Task: estimate the DFT-PBE result for Hg2Cd4SSe5 (space group P3m1, #156).
Answer: volume of the unit cell 352.5 Å³ and number of formula units Z 1

Task: estimate the DFT-PBEsol result for zeta-Fe2N-type CV2.
Answer: conventional cell volume 127.3 Å³ and number of atoms in the cell 12

Task: estimate the optB88-vdW result for WCrSi4 (space group F222, #22).
Answer: cell volume V (24 atoms) 313.5 Å³

Q: What does DFT-HSE06 give for Nb4SnC2P (space group P-6m2)?
A: The unit cell volume (Z = 1) is 116.4 Å³ and the volume per atom is 14.55 Å³.

Q: What does r2SCAN+D4 give for Al2AsSb (space group P3m1, #156)?
A: The unit cell volume is 103.4 Å³ and the number of formula units Z is 1.

Task: estimate the DFT-PBEsol result for NiPtMo2 (space group P4/mmm, #123).
Answer: unit cell volume 55.47 Å³ and number of formula units Z 1

Task: estimate the SevenNet-0 (machine-learned potential) result for AlGa2InO6 (space group R3, #146).
Answer: unit cell volume (hexagonal axes) 312.1 Å³, number of formula units Z 3 and volume per atom 10.40 Å³

Q: What does r2SCAN+rVV10 give for PuCsGeTe3 (space group P21/m, #11)?
A: The volume of the conventional unit cell is 473.4 Å³ and the number of formula units Z is 2.

Q: What does PBE+D4 give for BAl2Sb2As (space group P3m1, #156)?
A: The unit cell volume is 143.5 Å³ and the number of formula units Z is 1.

Task: estimate the DFT-PBE result for Mg2HfSnO6 (space group P4/mmm).
Answer: cell volume 132.7 Å³ and number of formula units Z 1

Q: What does DFT-PBE give for Zn3La (space group Cmcm, #63)?
A: The unit cell volume (16 atoms) is 329.3 Å³.

Task: estimate the RPBE result for iron pyroborate (Fe2B2O5) (space group P-1, #2).
Answer: unit-cell volume 186.3 Å³ and number of atoms in the cell 18